Computed values

We ran DFT (r2SCAN) on Mg<sub>3</sub>NbRh<sub>4</sub> [No. 139] and found that its bare Drude plasma energy is 3.92 eV, its smallest principal Drude plasma energy ħω_p is 3.83 eV, its lowest plasmon energy is 14.20 eV, its plasmonic quality factor −ε<sub>1</sub>/ε<sub>2</sub> at 633 nm is 0.01, its solar absorptance of an opaque sample is 41 % and its light transmittance τ<sub>v</sub> of a 10 nm layer is 21 %. When LaPt4CuGa2 [R-3m] is calculated with DFT (r2SCAN), the N(E<sub>F</sub>) with SOC is 0.35 per eV per atom. We ran DFT (r2SCAN) on YIn(AsO<sub>4</sub>)<sub>2</sub> [No. 119] (at 300 kelvin) and found that its κ<sub>ph</sub> is 5.6 W/m-K, its isotopically pure κ<sub>ph</sub> is 5.6 W/m-K, its lattice thermal conductivity at a crystallite size of 100 nm is 4.2 W/m-K, its lattice thermal diffusivity is 2.3 mm²/s, its C<sub>V</sub> is 2.42 MJ/(m³ K) and its heat-capacity-weighted anharmonic linewidth-to-frequency ratio in percent is 2.2. When CuTe2Se2 [C2/c] is calculated with r2SCAN+rVV10, the real part of the relative permittivity at 633 nm is 5.9 and the imaginary dielectric function ε<sub>2</sub>(633 nm) is 11. We ran r2SCAN+U+rVV10 on RbCoMnCl<sub>6</sub> [No. 1] and found that its magnetization M is 0.00 Bohr magnetons per atom. When ferric arsenate [No. 152] is calculated with r2SCAN+U, the energy above the hull (EAH) is 27 meV atom⁻¹ and the D<sub>calc</sub> is 3.66 g/cm^3. When FeAsO4 (monoclinic, P21/c) is measured, the density is 4.32 g/cm³ (single crystal, specific gravity). We ran DFT (r2SCAN) on SrAg<sub>2</sub>S<sub>2</sub> [No. 141] (-2% uniaxial strain parallel to [110]) and found that its E<sub>strain</sub> is 1.054 meV atom⁻¹ and its applied uniaxial stress (σ > 0 for tension) is -0.708 GPa. When LaSc3As4Te4 [Pm] is calculated with MACE-MPA-0 (machine-learned potential), the G<sub>H</sub> is 33.12 GPa, the VRH Young's modulus is 83.49 GPa, the maximum zone-centre vibrational frequency of the computational cell is 197.1 cm⁻¹, the enthalpy of mixing ΔH<sub>mix</sub> from the Pnma end members ScAsTe and LaAsTe is 24.60 meV atom⁻¹, the Voigt-Reuss-Hill Poisson ratio ν<sub>VRH</sub> is 0.260 and the longitudinal acoustic velocity (polycrystalline average) is 4.076 km/s.